Computed values

At the r²SCAN level, SrLaTiN3 (space group C2/c) shows a magnetic moment per formula unit of 0.00 μB.
According to r²SCAN, Co2 Dy1 In1 (space group Pmma) (remark: 4f moments left out; the magnetic order is undecided) has a magnetic moment of 0.00 μB/formula unit.
According to PBE, K3FeS4 (space group Fmm2) has a magnetic moment per formula unit of 0.00 μB.
According to r²SCAN, Nb4 P1 S4 (space group I4/mcm) has a total spin moment per formula unit of 0.00 μB.
At the r2SCAN+U level, Ca2 Mo1 O6 Ta1 (space group P2_1/m) shows a net moment of 0.00 μB/formula unit.
At the r2SCAN+rVV10 level, Na2 Se2 Zn1 (space group Cmc2_1) shows a magnetic moment per formula unit of 0.00 μB.
According to r²SCAN, Am1 O6 Rb6 (space group R-3) has a magnetic moment of 3.00 μB per formula unit.
At the r²SCAN level, ScZr3C3Br2 (space group P21/m) shows a magnetic moment per formula unit of 0.00 μB.